DFT results

Pr3ReO7 (Cmcm) / r2SCAN / E_f -3.04 eV atom⁻¹
Mg₂Y on gallium nitride (10-10) / r2SCAN / interfacial energy -1.34 J/m^2